Simulation summary

## Fe4 Si3 Sn1 [R3]
PBE results
remark: another spin order may be lower
net moment: 4.01 μB/formula unit

## CuZnF4 [Cmmm]
LDA results
remark: other calculations of this phase find no net moment
net moment: 1.00 μB/formula unit

## Co3 W1 [P-6m2]
rVV10 results
remark: other calculations of this phase find no net moment
net moment: 3.91 μB/formula unit

## Ba2PaBr8 [C2/m]
r2SCAN+rVV10 results
net moment: 1.00 μB/formula unit

## Ta5CrC6 [Cmmm]
WC results
remark: another spin order may be lower
net moment: 1.86 μB/formula unit

## Mn3STe2 [P3m1]
MS1 results
remark: another spin order may be lower
net moment: 14.96 μB/formula unit

## Ba7 Nb6 O21 [R-3m]
r2SCAN results
net moment: 0.00 μB/formula unit

## Nb7 Ni3 O20 [Cm]
r2SCAN results
remark: the magnetic order is undecided
net moment: 0.00 μB/formula unit

## Cr1 O4 W1 [Cmmm]
r2SCAN+U results
net moment: 4.00 μB/formula unit

## Fe3 Re1 Y2 [P63/mmc]
r2SCAN results
net moment: 0.00 μB/formula unit

## Au1 Nb1 [Pmmn]
r2SCAN results
net moment: 0.00 μB/formula unit

## Cr1 In2 Ir2 Ni1 Ti2 [P-4m2]
r2SCAN results
remark: doubtful; another spin order may be lower
net moment: 1.96 μB/formula unit